First-principles data

* TlPr2MnTe5 (P1, #1): DFT-r2SCAN volume 34 Å³ per atom
* SrCaLaSbO6 (Pc): DFT-r2SCAN elastic constant (C44) 73.4 GPa, elastic constant (C55) 63.3 GPa, elastic constant (C66) 70.7 GPa, elastic constant (C15) -1.1 GPa, elastic constant (C25) 10.9 GPa, elastic constant (C35) -14.1 GPa
* LaAu2 (Cmmm): DFT-HSE06 (remark: doubtful: it includes the strain energy of another functional's geometry) energy of formation -0.8 eV per atom
* Sm4Si2O7S3 (I41/amd), at 300 K: DFT-r2SCAN frequency below which heat is carried in 100 nm grains (50%) 57 cm-1, frequency below which heat is carried in 100 nm grains (90%) 228 cm-1
* AgIn3Sn2S8 (R3m, #160): DFT-r2SCAN states at the Fermi level 0.050 per eV per atom
* NbTaSi2C4 (P3m1): optB88-vdW calculated band gap 0.0 eV
* Y5Cu2Sb (I4/mcm, #140): DFT-r2SCAN wavelength (dip in reflectance) 410 nm, reflectance (dip in reflectance) 31 %
* BaPdF5 (C2/c, #15): DFT-r2SCAN electrons per atom (filled shells, Ba 5p) 6.0, band centre from the valence band top (filled shells, Ba 5p) -10.49 eV, electrons per atom (filled shells, Pd 4d) 7.9, band centre from the valence band top (filled shells, Pd 4d) -2.86 eV, electrons per atom (filled shells, F 2p) 5.6, band centre from the valence band top (filled shells, F 2p) -3.58 eV